Calculations on monoclinic K$_2$Na$_2$OsO$_6$ (space group C2/m, #12) with HSE06 yield a calculated least direct gap of 2.52 eV, a calculated band gap with spin-orbit coupling of 2.45 eV and a calculated least direct gap with spin-orbit coupling of 2.45 eV.
With HSE06, we obtain for orthorhombic NaFeO$_2$ (space group Pna2$_1$, #33) a calculated least direct gap of 4.66 eV.
Calculations on rhombohedral K$_6$InF$_{12}$ (space group R$\bar{3}$, #148) with HSE06 yield a calculated least direct gap of 3.48 eV.
Calculations on monoclinic CaBi(BF$_4$)F$_6$ (space group P2$_1$/c, #14) with HSE06 yield a calculated least direct gap of 5.11 eV, a calculated band gap with spin-orbit coupling of 5.15 eV and a calculated least direct gap with spin-orbit coupling of 5.15 eV.
Calculations on alpha-Bi2O3 (space group P21/c) with r2SCAN+rVV10, corrected for spin-orbit coupling yield a calculated least direct gap of 2.54 eV. In experiments on Bi2O3 (β, tetragonal, P-421c), the band gap is 2.58 eV.
Calculations on monoclinic NaCa$_2$RuO$_6$ (space group P2$_1$/c, #14) with HSE06 yield a calculated least direct gap of 1.20 eV.
With HSE06, we obtain for K6Si2H5S4F (space group C2) a calculated least direct gap of 4.94 eV, a density of 1.78 g/cm³ and an energy above competing phases of 22 meV/atom.
Calculations on Na2PbVBr6 (space group R3) with HSE06 yield a calculated least direct gap of 3.51 eV and a calculated band gap with spin-orbit coupling of 2.93 eV.
With HSE06, we obtain for tetragonal Fr$_4$O$_5$At (space group I4, #79) a calculated least direct gap of 1.61 eV and a calculated band gap with spin-orbit coupling of 1.59 eV.
Calculations on Cs7Ca4(N3)15 (space group P-1) with r²SCAN yield a calculated least direct gap of 4.44 eV.
With HSE06, we obtain for Sc2IBr3 (space group C2/m) a calculated least direct gap of 0.64 eV and a calculated band gap with spin-orbit coupling of 0.64 eV.
Calculations on tetragonal LiCa$_2$NSe (space group P4/mmm, #123) with HSE06 yield a calculated least direct gap of 1.85 eV and a calculated band gap with spin-orbit coupling of 1.83 eV.
With HSE06, we obtain for orthorhombic MnFeO$_3$ (space group Ibca, #73) a calculated least direct gap of 2.61 eV.
With HSE06, we obtain for rhombohedral Co$_3$InSnS$_2$ (space group R$\bar{3}$m, #166) a calculated least direct gap of 0.83 eV and a calculated band gap with spin-orbit coupling of 0.62 eV.
Calculations on AgMgAsO4 (space group I-4) with HSE06 yield a calculated least direct gap of 3.86 eV and a calculated band gap with spin-orbit coupling of 3.45 eV.
With HSE06, we obtain for triclinic Pd(PO$_4$)(OH) (space group P$\bar{1}$, #2) a calculated least direct gap of 2.43 eV and a calculated band gap with spin-orbit coupling of 2.43 eV.
With HSE06, we obtain for RuOF2 (space group Pca21) a calculated least direct gap of 2.32 eV.
Calculations on triclinic Mg$_2$V$_2$O$_7$ with GW (G₀W₀@r2SCAN) yield a calculated least direct gap of 5.04 eV, a quasiparticle weight at valence top of 0.74 and a quasiparticle weight at conduction bottom of 0.73.
With r2SCAN+rVV10, we obtain for monoclinic C$_{11}$H$_{12}$N$_6$O$_3$ (space group Cc, #9) a calculated least direct gap of 3.42 eV.
Calculations on cubic Ag$_2$MgNiF$_6$ (space group Fm$\bar{3}$m, #225) with HSE06 yield a calculated least direct gap of 3.77 eV.
With HSE06, we obtain for a random solid solution of Pd$_{0.25}$Pt$_{0.75}$S (space group P4$_2$/m, #84) a calculated least direct gap of 1.23 eV and a calculated gap bowing of 0.62 eV.
Calculations on Na2Ti3O7 (space group P21/m) (on the r2SCAN structure) with CAM-B3LYP yield a calculated least direct gap of 7.99 eV. Experiment gives Na2Ti3O7 (P21/m) an optical gap of 3.7 eV (pristine, undoped, UV-vis diffuse reflectance).
With r²SCAN, we obtain for Zr2Au2InAl (space group Pm) a calculated least direct gap of 0.71 eV and a calculated band gap with spin-orbit coupling of 0.61 eV.
Calculations on Na3NbF7 (space group Cm) with HSE06 yield a calculated least direct gap of 2.28 eV.